Calculated properties

Task: estimate the DFT (PBE) result for L12 ZrIr3 [Pm-3m].
Answer: total spin moment 0.00 μB per formula unit

Task: estimate the r2SCAN meta-GGA result for Ca2P2O7·H2O [P21/c].
Answer: total magnetic moment 0.00 μB per formula unit

Task: estimate the r²SCAN+rVV10 result for Se1 Te1 Y2 [R-3m].
Answer: net moment 0.00 μB/formula unit

Task: estimate the BLYP result for Hf1 K2 O6 Ru1 [Fm-3m].
Answer: total spin moment per formula unit 0.00 μB

Q: What does r2SCAN meta-GGA give for filled skutterudite CaOs4Sb12 [Im-3]?
A: The total magnetic moment is 0.00 μB/formula unit.

Q: What does r2SCAN meta-GGA give for Cr1 Li1 O2 [C2/m]?
A: The magnetic moment is 0.00 μB per formula unit.

Task: estimate the HLE17 result for Hf1 O4 V1 [P4/nmm] (remark: another spin order may be lower).
Answer: magnetic moment per formula unit 1.00 μB

Q: What does r²SCAN+U give for Ag1 Cu4 Na3 O8 [C2/m]?
A: The total magnetic moment is 0.00 μB per formula unit.